B2 ruthenium monosilicide (-3.6% [111] uniaxial strain) was studied in PET-OMAD-S (machine-learned potential), where its minimum optical phonon frequency ω_min at the Γ point (imaginary modes negative) equals 208.5 cm^-1.
amorphous Sb17Se83 was studied in r²SCAN+rVV10 (remark: this method failed its lab check; its conductivities tend to be low), where its thermal diffusivity a (T = 300 K) equals 0.105 mm²/s.